PBE gives AgAuO in Cmme a unit-cell volume of 223.1 Å³ and a number of atoms in the cell of 12.
r2SCAN gives Mg2Ni2Al in I4/mmm a unit-cell volume of 145.6 Å³ and a number of atoms in the cell of 10.
PET-OMAD-S (machine-learned potential) gives Be2Pd3 in Fmmm a unit-cell volume of 233.4 Å³ and a number of atoms in the cell of 20.
r2SCAN+D3(BJ)-ATM+SOC gives TiNb2Sn in P4_2/mmc a unit-cell volume (Z = 2) of 145.7 Å³ and a volume per atom of 18.21 Å³.
rev-vdW-DF2 gives cubic NO2 in Im-3 a unit-cell volume (36 atoms) of 462.5 Å³.
rev-vdW-DF2 gives ZrCl2Br2 in P2/c a unit-cell volume (10 atoms) of 301.0 Å³.
PBEsol predicts that AlO in I4/mmm has a unit-cell volume (Z = 4) of 102.9 Å³.
PBEsol gives YAu4In in Cmmm a unit-cell volume (Z = 2) of 244.0 Å³.
HSE06+D3 gives Pb3WO6 in P2_1/c a unit-cell volume of 667.6 Å³, a number of atoms in the cell of 40 and a volume per atom of 16.69 Å³.
PBEsol predicts that c-Si has a unit-cell volume (8 atoms) of 160.6 Å³.
PBEsol gives MnGa in Pm-3m a unit-cell volume (Z = 1) of 24.68 Å³.
r2SCAN predicts that CaIn5O8 in P4_332 has a unit-cell volume of 787.4 Å³ and a number of formula units Z of 4.